Simulation summary

[r²SCAN+rVV10] SnPb3Se2Te2 (R3m): unit cell volume (hexagonal axes) = 741.0 Å³, number of formula units Z = 3
[mBEEF] intermetallic LiScNiPb (F4̄3m): unit cell volume = 258.0 Å³, number of atoms in the cell = 16
[vdW-DF2] intermetallic NiFe (R3̄m): unit cell volume (hexagonal axes) = 73.91 Å³, number of formula units Z = 3
[LAK] antifluorite magnesium silicide: unit cell volume = 251.8 Å³, number of atoms in the cell = 12
[r²SCAN+rVV10] RuTeS (P3̄m1): unit cell volume = 128.4 Å³, number of atoms in the cell = 6
[PBEsol] Ir3Pt (I4/mmm): unit cell volume (16 atoms) = 228.3 Å³, volume per atom = 14.27 Å³
[r²SCAN+rVV10] intermetallic Ag₅Pt (Cmmm): unit cell volume (12 atoms) = 198.2 Å³, volume per atom = 16.51 Å³
[HSE06] niobium tungsten molybdenum silicide NbWMoSi₆ (Fmm2): unit cell volume (36 atoms) = 492.4 Å³
[PBEsol] intermetallic TaRuCoGa (F4̄3m): unit cell volume = 218.7 Å³, number of atoms in the cell = 16
[LDA] 2H-tin disulfide (P3̄m1): unit cell volume (Z = 1) = 65.46 Å³
[SevenNet-0 (machine-learned potential)] Ag2NiAl3 (P4/mmm) (remark: doubtful: it relaxed to a cell whose proportions differ from the given one's by over 8%): unit cell volume = 92.54 Å³, number of atoms in the cell = 6
[r2SCAN] La3Pt2Si3 (Cmcm): unit cell volume = 747.2 Å³, number of formula units Z = 4, volume per atom = 23.35 Å³
[r²SCAN+rVV10] SrLaHg2As3 (P21/m): unit cell volume = 374.9 Å³, number of atoms in the cell = 14
[LDA] B32 LiZn: unit cell volume (16 atoms) = 208.0 Å³
[PET-OMAD-S (machine-learned potential)] ordered PtRuGe₀.₅Si₁.₅ (Pm): unit cell volume = 114.0 Å³, number of atoms in the cell = 8, volume per atom = 14.25 Å³
[r²SCAN+rVV10] rubidium yttrium oxide Rb₅YO₄ (Pmmn): unit cell volume = 492.0 Å³, number of atoms in the cell = 20
[r²SCAN+rVV10] BaSn4Te5 (Immm): unit cell volume = 684.4 Å³, number of formula units Z = 2, volume per atom = 34.22 Å³
[MACE-MPA-0 (machine-learned potential)] intermetallic Mo₂PtNi (P2/m): unit cell volume (Z = 1) = 58.11 Å³
[SevenNet-0 (machine-learned potential)] strontium zirconium ruthenium oxide Sr₂ZrRuO₆ (P4/mmm) (remark: not the ground state): unit cell volume (Z = 1) = 137.8 Å³
[r²SCAN+rVV10] iron cobalt ruthenium silicide Fe₂Co₃RuSi₂ (P4̄m2): unit cell volume = 91.12 Å³, number of formula units Z = 1, volume per atom = 11.39 Å³
[PBEsol] tribarium silicate (I4/mcm): unit cell volume = 593.5 Å³, number of formula units Z = 4
[TM] KBe₄As₂P (C2/m): unit cell volume = 259.3 Å³, number of atoms in the cell = 16
[MACE-MPA-0 (machine-learned potential)] CuVO₂S (P4/mmm): unit cell volume (5 atoms) = 69.89 Å³
[LDA] zirconium tin sulfide ZrSnS₄ (I4̄): unit cell volume (Z = 2) = 304.8 Å³
[SevenNet-0 (machine-learned potential)] intermetallic Ir₂NiCuAl₄ (Cmmm) (remark: doubtful: it relaxed to a cell whose proportions differ from the given one's by over 8%): unit cell volume = 213.5 Å³, number of atoms in the cell = 16, volume per atom = 13.35 Å³
[r2SCAN] intermetallic YbCo₂ (I4₁/amd): unit cell volume (12 atoms) = 179.5 Å³
[HSE06+D3] LiGdF4 (I41/a): unit cell volume (24 atoms) = 292.3 Å³
[PBE+D3(BJ)] Ti2Pd3AlI2 (I-4m2): unit cell volume (Z = 2) = 330.7 Å³, volume per atom = 20.67 Å³
[r2SCAN] Sr2CdGe2OS6 (P-421m): unit cell volume (Z = 2) = 583.0 Å³
[r2SCAN] lutetium ruthenium beryllium boride LuRu₃BeB (P6̄m2): unit cell volume = 80.10 Å³, number of atoms in the cell = 6
[LDA] ZrGe₂Si₃N₈ (Pm): unit cell volume = 165.3 Å³, number of atoms in the cell = 14
[r²SCAN+rVV10] gallium tin iodide GaSnI₃ (R3̄): unit cell volume (hexagonal axes) = 1201 Å³, number of formula units Z = 6